Ag₂AsBiS₄ (Imma) was studied in r2SCAN meta-GGA, where its stiffness coefficient c44 equals 23.6 GPa, its stiffness coefficient c55 equals 22.4 GPa and its stiffness coefficient c66 equals 21.2 GPa.
RbEuIrH6 (F-43m) was studied in r2SCAN meta-GGA, where its ⟨V_Bader⟩(Rb) equals 23.2 Å^3, its ⟨V_Bader⟩(Eu) equals 22.5 Å^3, its ⟨V_Bader⟩(Ir) equals 19.1 Å^3 and its ⟨V_Bader⟩(H) equals 9.5 Å^3.